## Sc₄InSnC₂ (P-6m2), Nb incorporated on the Sc sublattice (site 1 of 2), 1 in every 16 substituted
DFT-PBEsol results
density of states within about 0.4 eV of the Fermi level: 0.494 states/eV per atom

## monoclinic hafnium oxide (P2₁/c), W incorporated on the Hf sublattice neighboring La incorporated on the Hf sublattice
hybrid DFT (HSE06) results
binding energy (positive if they attract) (Fermi level at mid-gap): 0.67 eV
binding energy (positive if they attract) (between neutral defects): 3.14 eV

## PuOI (P4/nmm)
r2SCAN+rVV10 results
mean Bader charge (Pu): 2.00 e
mean Bader charge (O): -1.33 e
mean Bader charge (I): -0.67 e

## Y₂GeO₅ (yttrium oxyorthogermanate) (Pnma)
DFT (r2SCAN) results
electron density of states mass: 0.48 m_e
effective density of conduction states at 300 K: 8.5e+18 per cm³
distance to the next conduction band: 0.46 eV
hole mass: 3.0 m_e
hole density of states mass: 11 m_e
effective density of valence states at 300 K: 9e+20 per cm³

## Au₂SnBi₂ (P2₁/m)
PET-OMAD-S (machine-learned potential) results
formation energy: -0.04 eV/atom

## Ge₁₃C (I-4m2)
PET-OMat-S (machine-learned potential) results
volume: 22.0 Å³/atom

## CsYbS₂ (P6₃/mmc)
hybrid DFT (HSE06) results
bulk modulus: 46 GPa

## Ca₆Bi₂AsP (P2₁/c), O incorporated on the P sublattice
hybrid DFT (HSE06) results
transition level above valence band (+1/0): 1.37 eV
transition level below conduction band (+1/0): 0.00 eV

## VNiCuZn (P4mm)
DFT (r2SCAN) results
interband ε2 (0.5 eV): 72
interband ε2 (0.75 eV): 52
interband ε2 (1 eV): 44
interband ε2 (1.25 eV): 35
interband ε2 (1.5 eV): 27
interband ε2 (2 eV): 20

## Ca₂(BO₃)Cl (P2₁/c)
DFT (r2SCAN) results
bulk over shear modulus: 2.08
longitudinal sound speed: 6.38 km/s
transverse sound speed: 3.46 km/s
mean sound speed: 3.86 km/s
Debye temperature: 467 K
minimum lattice thermal conductivity: 1.2 W/(m K)

## LaIrGeSi2 (I4mm)
DFT (r2SCAN) results
states at the Fermi level per eV per atom of its element (La 5d): 0.22
states at the Fermi level per eV per atom of its element (La 4f): 0.10
states at the Fermi level per eV per atom of its element (Ir 5d): 0.25
states at the Fermi level per eV per atom of its element (Ge 4s): 0.010
states at the Fermi level per eV per atom of its element (Ge 4p): 0.30
states at the Fermi level per eV per atom of its element (Si 3p): 0.16

## Ag3FeO4 (I-42m)
r2SCAN+U results
magnetic moment: 0.38 μB/atom

## SrCa₂Te₃ (Immm), H interstitial
hybrid DFT (HSE06) results
transition level above valence band (+1/-1): 1.10 eV
transition level below conduction band (+1/-1): 1.22 eV

## ZrMn₃ (R-3m)
DFT (r2SCAN) results
resistivity times mean free path along worst axis: 43.5 ×10⁻¹⁶ Ω m²

## Y5Al2Ge (I4/mcm)
DFT (r2SCAN) results
electrons per atom (filled shells, Y 4d): 2.0
band centre from the Fermi level (filled shells, Y 4d): -1.51 eV
electrons per atom (filled shells, Al 3p): 2.5
band centre from the Fermi level (filled shells, Al 3p): -1.68 eV
electrons per atom (filled shells, Ge 4s): 1.4
band centre from the Fermi level (filled shells, Ge 4s): -8.33 eV

## SnCd5S3Te3 (Cm), on the lattice of SnGe5S3Te3
DFT-PBEsol results
mean distance to the nearest neighbour: 2.734 Å
mean distance from the Cd site to its first shell of neighbours: 2.833 Å

## AgBiVO5 (P-1)
DFT (r2SCAN) results
elastic constant (C44): 25.6 GPa
elastic constant (C55): 30.9 GPa
elastic constant (C66): 30.2 GPa
elastic constant (C14): -1.2 GPa
elastic constant (C15): 12.3 GPa
elastic constant (C16): 10.9 GPa

## La₃NiAl₃Sn₂ (P-62m)
DFT (r2SCAN) results
states at Fermi level with spin-orbit coupling: 0.60 per eV per atom

## YZrAu₆ (Pmm2)
DFT (r2SCAN) results
shear modulus: 40.0 GPa
Young's modulus: 109 GPa
Poisson ratio: 0.36
density: 14.9 g/cm³
hydrostatic bulk modulus: 132 GPa
universal anisotropy index: 0.47

## cubic GaP(100)/SiO₂(001) (I-42d) interface
r2SCAN+rVV10 results
shortest distance across: 1.69 Å
interface dipole: -1.78 eV

## ScAl₃N₄ (Pm), biaxially strained by +2% in the (100) plane
hybrid DFT (HSE06) results
theoretical band gap: 4.60 eV

## AuGa (Pnma)
DFT (r2SCAN) results
unscreened plasma energy of free electrons: 6.33 eV
least unscreened plasma energy over polarisations: 5.20 eV
lowest plasmon: 12.27 eV
plasmonic quality −ε1/ε2 at 633 nm: 0.64
sunlight absorbed by an opaque piece: 27 %
daylight through a 10 nm film: 13 %

## CoNiAgCu (Pmm2), uniaxial [001] strain of +1%, laterally clamped
DFT (LDA) results
orbital moment of the most magnetic element: 0.114 μB
energy relative to the unstrained cell: 1.031 meV/atom
uniaxial stress, positive in tension: 2.734 GPa

## La₄IrTe₃ (Cmmm)
r2SCAN+rVV10 results
mean Bader basin volume (La): 23.8 Å³
mean Bader basin volume (Ir): 36.8 Å³
mean Bader basin volume (Te): 42.5 Å³